BiO2Y2 (#139) by optB88-vdW → unit cell volume 201.8 Å³, number of formula units Z 2
RhSiZr (#62) by r²SCAN → cell volume (Z = 4) 192.0 Å³
Ca2RuZn3 (#166) by PBEsol → volume of the unit cell (hexagonal axes, Z = 3) 326.2 Å³
CsF6LaPb (#143) by r2SCANh → unit-cell volume 153.8 Å³, number of formula units Z 1
AlMg2 (#11) by revTPSS → unit cell volume 123.1 Å³, number of formula units Z 2
Nb4Ni3 (#191) by r2SCAN+rVV10 → unit-cell volume 101.4 Å³, number of atoms in the cell 7
Nb6PtTa3 (#11) by r²SCAN → unit cell volume (20 atoms) 353.8 Å³, volume per atom 17.69 Å³
InSZr2 (#160) by BLYP → cell volume V (hexagonal axes, 12 atoms) 265.3 Å³, volume per atom 22.10 Å³